DFT results

When Na5HCl4 (R-3m) is calculated with r²SCAN, the hole effective mass (harmonic mean over directions) is 2.900 m_e.

When AuAl3As2Se2 (P-4m2) is calculated with v2-sregTM, the hole effective mass (harmonic mean over directions) is 0.359 m_e.